compound  space group  functional  result
Ta2MoGa  P4/mmm  HSEsol  cell volume V 64.71 Å³; number of atoms in the cell 4; volume per atom 16.18 Å³
CsGaSe2  C2/c  GGA-PBEsol  volume of the unit cell (Z = 4) 532.7 Å³
SnGeS2  P4mm  r2SCAN+rVV10  conventional cell volume 93.47 Å³; number of formula units Z 1
Th2N2S  P-3m1  HSE  unit cell volume (Z = 1) 96.00 Å³; volume per atom 19.20 Å³
Zn2Mo5Te12  Fmm2  r2SCAN+rVV10  unit-cell volume (228 atoms) 6156 Å³
Li3Cd  Fm-3m  DFT-LDA  volume of the unit cell 261.9 Å³; number of formula units Z 4
SrCa(TeO3)2  P21/c  r²SCAN  unit-cell volume (20 atoms) 323.6 Å³
γ-nickel  -  DFT-LDA  volume of the unit cell (4 atoms) 39.90 Å³; volume per atom 9.976 Å³
zinc oxide (ZnO)  P63mc  r²SCAN  volume of the conventional unit cell (Z = 10) 236.0 Å³
Co2AlGa  P4/mmm  GGA-PBE  unit-cell volume 47.08 Å³; number of formula units Z 1
Sr2Pt8SbP11  P1  PET-OMat-S (machine-learned potential)  conventional cell volume 401.9 Å³; number of atoms in the cell 22; volume per atom 18.27 Å³
Co2AgAl  P-6m2  EAM (force field)  unit cell volume (4 atoms) 56.17 Å³; volume per atom 14.04 Å³
Zr3NbSe8  R-3m  r2SCAN+rVV10  cell volume (hexagonal axes, Z = 3) 911.5 Å³
Ta8Nb2Pt  C2/m  GGA-PBEsol  unit cell volume 380.9 Å³; number of formula units Z 2
LaRhF6  R-3  r²SCAN  unit cell volume (hexagonal axes) 372.0 Å³; number of formula units Z 3
Ho2Ga3Si  Pmm2  r²SCAN  cell volume V (Z = 1) 118.3 Å³; volume per atom 19.72 Å³